At the r²SCAN level, RhBO3 (R-3c) (at 600 K) shows a third- to second-order force ratio F3/F2 in percent at classical thermal displacements of 17, a Γ_4ph as a percentage of Γ_total for heat-carrying phonons of 7 and a percentage of κ_lat carried by phonon coherences of 2. At the r²SCAN level, PbB₂O₃F₂ (P31m) (at a temperature of 600 K) shows a third- to second-order force ratio F3/F2 in percent at classical thermal displacements of 16, a Γ_4ph as a percentage of Γ_total for heat-carrying phonons of 21 and a percentage of κ_lat carried by phonon coherences of 9. At the r²SCAN level, ThK₂F₆ (P-62m) (at a temperature of 300 K) shows a third- to second-order force ratio F3/F2 in percent at classical thermal displacements of 20, a Γ_4ph as a percentage of Γ_total for heat-carrying phonons of 19 and a percentage of κ_lat carried by phonon coherences of 15. At the r²SCAN level, Cr₄MnZnS₈ (F-43m) (at a temperature of 600 K) shows a third- to second-order force ratio F3/F2 in percent at classical thermal displacements of 23, a Γ_4ph as a percentage of Γ_total for heat-carrying phonons of 9 and a percentage of κ_lat carried by phonon coherences of 4. According to r²SCAN, Ag6GeO4(SeO4) (I41/amd) (at 300 K) has a third- to second-order force ratio F3/F2 in percent at classical thermal displacements of 19, a Γ_4ph as a percentage of Γ_total for heat-carrying phonons of 20 and a percentage of κ_lat carried by phonon coherences of 36. According to r²SCAN+U, SnZrMnO₆ (P4₂nm) (at a temperature of 600 K) has a third- to second-order force ratio F3/F2 in percent at classical thermal displacements of 19, a Γ_4ph as a percentage of Γ_total for heat-carrying phonons of 7 and a percentage of κ_lat carried by phonon coherences of 9. At the r²SCAN level, ZnSi₆₄ (P-43m) (at a temperature of 600 K) shows a third- to second-order force ratio F3/F2 in percent at classical thermal displacements of 21 and a Γ_4ph as a percentage of Γ_total for heat-carrying phonons of 12. According to r²SCAN, gadolinium disilicate (P2₁/c) (at a temperature of 300 K) has a third- to second-order force ratio F3/F2 in percent at classical thermal displacements of 14, a Γ_4ph as a percentage of Γ_total for heat-carrying phonons of 10 and a percentage of κ_lat carried by phonon coherences of 7. At the r²SCAN+rVV10 level, In₄As₃P (Pmm2) (at a temperature of 300 K) shows a third- to second-order force ratio F3/F2 in percent at classical thermal displacements of 18, a Γ_4ph as a percentage of Γ_total for heat-carrying phonons of 29 and a percentage of κ_lat carried by phonon coherences of 0.00. At the r²SCAN+rVV10 level, MgCaK₂Sb₂ (P-4m2) (at a temperature of 600 K) shows a third- to second-order force ratio F3/F2 in percent at classical thermal displacements of 28, a Γ_4ph as a percentage of Γ_total for heat-carrying phonons of 17 and a percentage of κ_lat carried by phonon coherences of 10. At the r²SCAN+rVV10 level, chalcostibite copper antimony disulphide (at a temperature of 300 K) shows a third- to second-order force ratio F3/F2 in percent at classical thermal displacements of 22, a Γ_4ph as a percentage of Γ_total for heat-carrying phonons of 15 and a percentage of κ_lat carried by phonon coherences of 4. According to r²SCAN, YSi₃ (I4/mmm) (at a temperature of 600 K) has a third- to second-order force ratio F3/F2 in percent at classical thermal displacements of 29, a Γ_4ph as a percentage of Γ_total for heat-carrying phonons of 12 and a percentage of κ_lat carried by phonon coherences of 19. According to r²SCAN+rVV10, CuGaSnSe4 (I-4) (at 600 K) has a third- to second-order force ratio F3/F2 in percent at classical thermal displacements of 28, a Γ_4ph as a percentage of Γ_total for heat-carrying phonons of 18 and a percentage of κ_lat carried by phonon coherences of 4. According to r²SCAN+U, CoRb₂O₃ (Cmce) (at a temperature of 300 K) has a third- to second-order force ratio F3/F2 in percent at classical thermal displacements of 24, a Γ_4ph as a percentage of Γ_total for heat-carrying phonons of 14 and a percentage of κ_lat carried by phonon coherences of 13. At the r²SCAN+rVV10 level, Ga4AlSb5 (R3m) (at 600 K) shows a third- to second-order force ratio F3/F2 in percent at classical thermal displacements of 24, a Γ_4ph as a percentage of Γ_total for heat-carrying phonons of 32 and a percentage of κ_lat carried by phonon coherences of 1. At the r²SCAN level, La₂OSe₂ (P2₁/c) (at a temperature of 600 K) shows a third- to second-order force ratio F3/F2 in percent at classical thermal displacements of 23, a Γ_4ph as a percentage of Γ_total for heat-carrying phonons of 9 and a percentage of κ_lat carried by phonon coherences of 23. According to r²SCAN, V7S8 (P-1) (at 300 K) has a third- to second-order force ratio F3/F2 in percent at classical thermal displacements of 17, a Γ_4ph as a percentage of Γ_total for heat-carrying phonons of 3 and a percentage of κ_lat carried by phonon coherences of 3. According to r²SCAN, titanium pyroarsenate (C2/c) (at a temperature of 300 K) has a third- to second-order force ratio F3/F2 in percent at classical thermal displacements of 15, a Γ_4ph as a percentage of Γ_total for heat-carrying phonons of 10 and a percentage of κ_lat carried by phonon coherences of 7. At the r²SCAN level, cuspidine-type Ga₂La₄O₉ (at a temperature of 300 K) shows a third- to second-order force ratio F3/F2 in percent at classical thermal displacements of 16, a Γ_4ph as a percentage of Γ_total for heat-carrying phonons of 14 and a percentage of κ_lat carried by phonon coherences of 30. At the r²SCAN level, Zr₃Sr₂O₈ (C2/m) (at a temperature of 600 K) shows a third- to second-order force ratio F3/F2 in percent at classical thermal displacements of 21, a Γ_4ph as a percentage of Γ_total for heat-carrying phonons of 8 and a percentage of κ_lat carried by phonon coherences of 15. At the r²SCAN level, Mg₅CaAs₄ (P-3m1) (at a temperature of 300 K) shows a third- to second-order force ratio F3/F2 in percent at classical thermal displacements of 20, a Γ_4ph as a percentage of Γ_total for heat-carrying phonons of 14 and a percentage of κ_lat carried by phonon coherences of 10. At the r²SCAN level, Nb₈BaO₁₄ (Pbam) (at a temperature of 300 K) shows a third- to second-order force ratio F3/F2 in percent at classical thermal displacements of 14, a Γ_4ph as a percentage of Γ_total for heat-carrying phonons of 3 and a percentage of κ_lat carried by phonon coherences of 7. According to r²SCAN, TiCrPdO₆ (P4₂nm) (at a temperature of 300 K) has a third- to second-order force ratio F3/F2 in percent at classical thermal displacements of 13, a Γ_4ph as a percentage of Γ_total for heat-carrying phonons of 12 and a percentage of κ_lat carried by phonon coherences of 14. According to r²SCAN, Cu2O(SeO3) (P21/c) (at 300 K) has a third- to second-order force ratio F3/F2 in percent at classical thermal displacements of 17, a Γ_4ph as a percentage of Γ_total for heat-carrying phonons of 8 and a percentage of κ_lat carried by phonon coherences of 8.